First-principles data

IrZrSi (Pnma, No. 62) | r2SCAN meta-GGA | electron phonon coupling lambda: 0.69 | three lowest branches share of lambda: 22 % | superconducting temperature: 4.6 K | superconducting temperature anisotropic: 4.8 K | superconducting temperature by McMillan's formula: 5.0 K | superconducting temperature by Allen and Dynes formula: 5.2 K [experiment: superconducting temperature = 2.04 K (C37 (Co2Si type))]
Zn2CuMg3Y3 (P-62m, No. 189) | r2SCAN meta-GGA | electron phonon coupling lambda: 0.46 | three lowest branches share of lambda: 29 % | superconducting temperature: 0.58 K | superconducting temperature anisotropic: 0.64 K | superconducting temperature by McMillan's formula: 0.67 K | superconducting temperature by Allen and Dynes formula: 0.68 K
ZrHf2N2 (R-3m, No. 166) | PBEsol + spin-orbit coupling | electron phonon coupling lambda: 0.35 | three lowest branches share of lambda: 26 % | superconducting temperature: 0.13 K | superconducting temperature anisotropic: 0.13 K | superconducting temperature by McMillan's formula: 0.16 K | superconducting temperature by Allen and Dynes formula: 0.16 K
W7Ti (P4/mmm, No. 123) | r2SCAN meta-GGA | electron phonon coupling lambda: 0.17 | three lowest branches share of lambda: 15 % | superconducting temperature: 0.00 K | superconducting temperature anisotropic: 0.00 K | Sommerfeld coefficient with phonon enhancement: 7.6 mJ/(K² mol of formula units) | states of both spins at Fermi level: 0.34 per eV per atom
MgZrBi (P4/nmm) | r2SCAN meta-GGA | electron phonon coupling lambda: 0.11 | three lowest branches share of lambda: 19 % | superconducting temperature: 0.00 K | superconducting temperature anisotropic: 0.00 K | Sommerfeld coefficient with phonon enhancement: 1.8 mJ/(K² mol of formula units) | states of both spins at Fermi level: 0.23 per eV per atom
AlTaNi2 (Fm-3m, No. 225) | r2SCAN meta-GGA | electron phonon coupling lambda: 0.86 | three lowest branches share of lambda: 77 % | superconducting temperature: 4.1 K | superconducting temperature anisotropic: 4.3 K | superconducting temperature by McMillan's formula: 4.5 K | superconducting temperature by Allen and Dynes formula: 4.7 K
half-Heusler SnAuMg | r2SCAN meta-GGA | electron phonon coupling lambda: 0.31 | three lowest branches share of lambda: 41 % | superconducting temperature: 0.00 K | superconducting temperature anisotropic: 0.00 K | Sommerfeld coefficient with phonon enhancement: 3.1 mJ/(K² mol of formula units) | states of both spins at Fermi level: 0.33 per eV per atom
HfB12 (Fm-3m, No. 225) | PBEsol + spin-orbit coupling | electron phonon coupling lambda: 0.69 | three lowest branches share of lambda: 62 % | superconducting temperature: 3.7 K | superconducting temperature anisotropic: 3.6 K | superconducting temperature by McMillan's formula: 4.8 K | superconducting temperature by Allen and Dynes formula: 5.0 K
Al4GaAu3La2 (P-4m2, No. 115) | r2SCAN meta-GGA | electron phonon coupling lambda: 0.36 | three lowest branches share of lambda: 24 % | superconducting temperature: 0.00 K | superconducting temperature anisotropic: 0.00 K | Sommerfeld coefficient with phonon enhancement: 11 mJ/(K² mol of formula units) | states of both spins at Fermi level: 0.35 per eV per atom
La4Pd12Cu (Im-3m) | r2SCAN meta-GGA | electron phonon coupling lambda: 0.12 | three lowest branches share of lambda: 24 % | superconducting temperature: 0.00 K | superconducting temperature anisotropic: 0.00 K | Sommerfeld coefficient with phonon enhancement: 8.5 mJ/(K² mol of formula units) | states of both spins at Fermi level: 0.19 per eV per atom
Mg12Sr (I4/mmm, No. 139) | r2SCAN meta-GGA | electron phonon coupling lambda: 0.22 | three lowest branches share of lambda: 12 % | superconducting temperature: 0.00 K | superconducting temperature anisotropic: 0.00 K | Sommerfeld coefficient with phonon enhancement: 14 mJ/(K² mol of formula units) | states of both spins at Fermi level: 0.37 per eV per atom